First-principles data

crystal, system, theory, remark, relaxation energy for hole capture in charge state -2 [eV], "⟨ħω⟩ (h⁺ capture, initial q = -2) [meV]", Huang–Rhys factor (lower bound) for hole capture in the -2 charge state
maricite-type VMgAgO₄, Mg-on-vanadium antisite (Mg(V)), r2SCAN with HSE06 band edges, further charges may be stable, 0.54, 46, 11.7